DFT results

| crystal | space group | case | method | remark | lattice thermal conductivity within one 100 nm grain (a) [W/(m K)] | lattice thermal conductivity within one 100 nm grain (b) [W/(m K)] | lattice thermal conductivity within one 100 nm grain (c) [W/(m K)] |
|---|---|---|---|---|---|---|---|
| Mg2ScCr3Se8 | R-3m | at 600 K | r²SCAN | - | 2.6 | 2.6 | 2.8 |
| MnTi₂O₅ | Cmcm, No. 63 | 300 K | r2SCAN+U | - | 5.4 | 3.9 | 4.5 |
| BaSr₂Ge₃O₉ | P1̄, No. 2 | 600 K | r²SCAN | - | 0.93 | 0.93 | 0.97 |
| La₃SbO₃ | C2/m, No. 12 | 300 K | r²SCAN | - | 1.4 | 2.8 | 1.3 |
| MgFeSiO₄ olivine | - | 300 K | r2SCAN+U | - | 3.0 | 6.6 | 6.1 |
| YSF | R3̄m, No. 166 | 300 K | r²SCAN | - | 4.8 | 4.8 | 3.3 |
| CaBi₆O₄(PO₄)₄ | P1̄, No. 2 | 300 K | r²SCAN | - | 1.0 | 0.97 | 0.97 |
| DyZnPO | R-3m | at 600 K | r²SCAN | - | 3.2 | 3.2 | 1.6 |
| GaP | P4₂/mnm, No. 136 | 600 K | r²SCAN | - | 7.7 | 7.7 | 12 |
| Tm2O2(CN2) | P-3m1 | at 600 K | r²SCAN | - | 3.8 | 3.8 | 2.6 |
| Sr₂ZnAsN | P2₁/m, No. 11 | 600 K | r²SCAN | - | 1.3 | 2.2 | 1.0 |
| ZnAuF₅ | P1̄, No. 2 | 300 K | r²SCAN | - | 2.5 | 2.3 | 2.5 |
| Ba₄SrTe₅ | R3̄m, No. 166 | 300 K | r2SCAN+rVV10 | - | 4.5 | 4.5 | 4.2 |
| La3CuO2S3 | Pnma | at 300 K | r²SCAN | - | 1.6 | 3.4 | 1.2 |
| Sr2LuNbO6 | P21/c | at 300 K | r²SCAN | - | 2.3 | 2.3 | 2.3 |
| BaCuP₂O₇ | P1̄, No. 2 | 600 K | r²SCAN | - | 1.9 | 0.65 | 0.99 |
| Li₆MoN₄ | P4₂/nmc, No. 137 | 600 K | r²SCAN | - | 3.8 | 3.8 | 4.0 |
| YbTaO₄ | P2/c, No. 13 | 300 K | r²SCAN | - | 4.8 | 3.3 | 5.1 |
| MgFeF₆ | P1̄, No. 2 | 300 K | r2SCAN+U | - | 3.8 | 3.2 | 4.5 |
| KV₅S₈ | Cm, No. 8 | 300 K | r²SCAN | - | 1.7 | 5.0 | 1.6 |
| CaLa₂PdO₆ | P2₁/c, No. 14 | 600 K | r²SCAN | - | 1.6 | 1.5 | 1.5 |
| TiSb₃S₈ | R3̄m, No. 166 | 300 K | r2SCAN+rVV10 | metallic, and in good metals electrons carry most of the heat; the lattice part leaves out scattering by electrons, so may be too high | 4.3 | 4.3 | 0.85 |
| Na₃BiMg₂O₆ | C2/m, No. 12 | 300 K | r²SCAN | - | 5.1 | 4.9 | 2.9 |
| CuMn₂GeS₄ | I4̄2m, No. 121 | 300 K | r²SCAN | - | 1.9 | 1.9 | 1.7 |